Simulation summary

La2MgHfO6 (R-3) | r2SCAN meta-GGA | hull distance: 18 meV/atom | energy of cohesion: 6.91 eV per atom | density: 7.33 g/cc | spin-orbit-corrected formation energy per atom: -3.616 eV per atom
Au2PdAl (Fmmm) | r2SCAN meta-GGA | imaginary part of the interband dielectric function at 3 eV: 10 | imaginary part of the interband dielectric function at 5 eV: 6.3
La₂Ni₃AlSi₄ (P4̄m2) | r2SCAN meta-GGA | unscreened free-carrier plasma energy ħω_p: 4.21 eV | lowest bare plasma energy over all polarisations: 2.22 eV | lowest plasmon energy: 15.49 eV | absorptance averaged over the solar spectrum in the opaque limit: 47 % | VLT (10 nm film): 29 % | width of the photon-energy range with hyperbolic dispersion: 0.00 eV
Ba₂GeSb₄S₁₀ (P4₂/mbc) | r2SCAN+rVV10 | mh (∥ ab): 1.3 m_0 | m*h,∥c: 0.81 m_0
LiBr·H₂O (Cmcm), conduction electrons | r2SCAN + spin-orbit coupling | maximum power factor per unit relaxation time (PF/τ) at 300 K: 2.6 ×10¹⁰ W/(m K² s) | maximum power factor per unit relaxation time (PF/τ) at 600 K: 7.2 ×10¹⁰ W/(m K² s) | maximum power factor per unit relaxation time (PF/τ) at 900 K: 13 ×10¹⁰ W/(m K² s)
NbPdPt (Imm2), on the lattice of NbCoPd | AM05 | electronic density of states near the Fermi level (within about 0.2 eV): 0.586 states/eV per atom | average Fermi velocity: 4.249 10⁵ m/s
BaSrAg₂P₂ (P3̄m1) | MS2 | formation energy from the elements: -0.8 eV per atom
calcium amidoborane (CaB₂N₂H₁₀) (C2) | r2SCAN+rVV10 | nearest-neighbour bond length d(N–H): 1.02 Å | nearest-neighbour bond length d(B–H): 1.22 Å | nearest-neighbour bond length d(Ca–H): 2.28 Å
AgB₃O₅ (Pna2₁) | r2SCAN meta-GGA | optical permittivity ε_opt: 3.27 | ε_ion: 4.20 | refractive index n: 1.81 | optical anisotropy Δn: 0.062 | electronic zero-frequency reflectivity R(0): 0.083 | electronic polarisability: 8.58 Å³ per formula unit
Fr2TaOCl5 (I4mm) | r2SCAN+rVV10 | effective mass of electrons: 1.90 m_0
NiSi₂ (110)/InGa₃N₄ (010) [wurtzite (11-20)] interface | r2SCAN+rVV10 | shortest interatomic distance across the interface: 1.81 Å | interfacial dipole energy: 0.818 eV
LaH₂At (Pmmn) | r2SCAN meta-GGA | n-type DOS effective mass: 1.4 m_0 | effective DOS Nc (T = 300 K): 4.1e+19 cm⁻³ | ΔE to next CB: 0.00 eV | effective mass (holes): 0.69 m_0 | valence-band density-of-states effective mass: 1.1 m_0 | valence band effective density of states Nv at 300 K: 2.8e+19 cm⁻³
BaCrF4 (I4/mcm) | r2SCAN+U | bulk modulus B: 61 GPa
dirhodium trisulfate (Rh₂(SO₄)₃) (R3̄) | r2SCAN meta-GGA | elastic modulus c15: 8.5 GPa
VMn₅C₂ (P2₁/m) | r2SCAN meta-GGA | formation energy from the elements: -0.1 eV per atom
thortveitite-type indium pyrosilicate, point defect Pd_In, 1 in 6 | r2SCAN meta-GGA | unit-cell parameter a: 6.665 Å | unit-cell edge length b: 8.598 Å | c lattice constant: 4.696 Å | ⟨d⟩ from the doped site to its 6 NNs: 2.134 Å | relative change in volume per atom: -0.721 %
ScZnAl (Imma) | r2SCAN meta-GGA | volume-specific absorption cross-section σ_abs/V of a small sphere in H₂O (400–700 nm): 19 μm²/μm³ | volume-specific absorption cross-section σ_abs/V of a small sphere in H₂O (700–1350 nm): 6.6 μm²/μm³
beta-calcium metal(211) surface, outermost layer Ca, subsurface Ca | r2SCAN meta-GGA | γ_surf: 0.6 J/m²
Sr₂MgNi₃As₄ (P4̄m2) | r2SCAN meta-GGA | bare plasma frequency ωpl: 3.32 eV | √⟨v_F²⟩: 4.48 ×10⁵ m/s | ρλ: 20.8 ×10⁻¹⁶ Ω m² | ωp,min: 2.18 eV | largest intraband plasma frequency: 3.77 eV | ρλ product along the best axis: 16.3 ×10⁻¹⁶ Ω m²
LaCu5Sn (Pnma), (011) surface | RPBE | RPBE-calculated hydrogen adsorption energy ΔE_H*: -0.30 eV
ZnInGaO4 (R3m), Rh on In's site | r2SCAN with HSE06 band edges | ZPL position for electron capture by a center of charge +1: 1.64 eV | relaxation energy E_rel (electron capture, initial charge +1): 0.63 eV | ⟨ħω⟩ (e⁻ capture, initial q = +1): 62 meV | lower-bound estimate of the Huang–Rhys parameter S for electron trapping in charge state +1: 10.1 | classical energy barrier to non-radiative electron capture by the defect in charge state +1: 0.41 eV | emission peak energy for radiative electron capture in charge state +1: 1.01 eV
AgZn₂GaS₄ (I4̄2m), at 600 K | r2SCAN meta-GGA | median phonon mean free path for heat conduction: 37 nm | median vg (heat carriers): 2.3 km/s | median phonon scattering time for heat-carrying modes: 14 ps
CuTaO₃F (P1̄), at 300 K | r2SCAN meta-GGA | lattice thermal conductivity κL in the a direction: 9.9 W/(m·K) | phonon thermal conductivity along b: 5.7 W/(m·K) | c-axis lattice thermal conductivity: 8.7 W/(m·K)
KCu₇S₄ (P1) | HSE06 hybrid DFT | computed minimum direct band gap: 1.46 eV
orthorhombic perovskite cupric selenite | r2SCAN meta-GGA | average on-site IFC (Cu): 180 N/m | average on-site IFC (Se): 497 N/m | average on-site IFC (O): 222 N/m
ordered Ge₀.₁₈₇₅Si₀.₈₁₂₅ (P1) | r2SCAN meta-GGA (remark: signs depend on the cell's orientation) | Pockels tensor component r23: 0.00 pm/V | Pockels tensor component r31: 0.00 pm/V | Pockels tensor component r42: 0.00 pm/V | Pockels tensor component r63: 0.00 pm/V | Pockels tensor component r41: 0.00 pm/V | Pockels tensor component r52: 0.00 pm/V
Cd₂HfSnO₆ (P2₁/c) | SevenNet-0 (machine-learned potential) | transverse acoustic velocity vT in polycrystalline form: 2.941 km/s | elastic Debye temperature θD: 419.9 K
Cu2VO3(AsO4) (Cm) | r2SCAN meta-GGA | formation energy from the elements: -1.5 eV per atom
Sc₅Co₄Ru (P4/mmm) | r2SCAN meta-GGA | unscreened free-carrier plasma energy ħω_p: 2.92 eV | lowest bare plasma energy over all polarisations: 2.21 eV | lowest plasmon energy: 13.13 eV | absorptance averaged over the solar spectrum in the opaque limit: 47 % | VLT (10 nm film): 24 % | width of the photon-energy range with hyperbolic dispersion: 0.00 eV
kesterite-type CZGeS | r2SCAN meta-GGA | shear modulus: 38 GPa | elastic modulus: 98 GPa
amorphous Ga94Hf6 oxide | r2SCAN+rVV10 (remark: a learned potential made the glass) | amorphous limit of thermal conductivity (Cahill–Pohl) at 300 K: 1.0 W/(m·K) | Cahill-Pohl minimum thermal conductivity at high temperature: 1.2 W/(m·K) | longitudinal elastic wave speed: 5.50 km/s | shear wave speed: 2.85 km/s
GaN (0001) contacted by TiNi₃ | r2SCAN meta-GGA | interface energy: 1.86 J/m²